Al$_5$Rh$_4$Ru [P4/mmm], (001) slab, Al termination above Ru and, on the other side, Rh termination above Al; r2SCAN; averaged surface energy E$_{surf}$: 2.64 J/m²; directionally averaged mean tensile surface stress f: 0.1 N/m
In$_4$As$_3$Te [I$\bar{4}$2m], (101) slab, Te termination above In and, on the other side, In termination above As; r2SCAN+rVV10; averaged surface energy E$_{surf}$: 0.45 J/m²; directionally averaged mean tensile surface stress f: 1.7 N/m
Heusler FeRu$_2$Si, (111) slab, Si termination above Ru and, on the other side, Ru termination above Fe; r2SCAN; averaged surface energy E$_{surf}$: 3.00 J/m²; directionally averaged mean tensile surface stress f: 1.9 N/m
ordered GeTe$_{0.5}$S$_{0.5}$ [P2$_1$/m], (10$\bar{1}$) slab, Ge termination above S and, on the other side, Ge termination above Te; r2SCAN; averaged surface energy E$_{surf}$: 0.17 J/m²; directionally averaged mean tensile surface stress f: 0.3 N/m
Al$_4$Rh$_5$Mn [P4/mmm], (100) slab, MnAl$_4$ termination above 5 Rh and, on the other side, 5 Rh termination above MnAl$_4$; r2SCAN; averaged surface energy E$_{surf}$: 2.87 J/m²; directionally averaged mean tensile surface stress f: 2.0 N/m